## 2H-WS2, hydrogen interstitial defect neighboring a hydrogen interstitial defect
HSE06 results
remark: shallow levels aren't counted
only stable charge: 0 e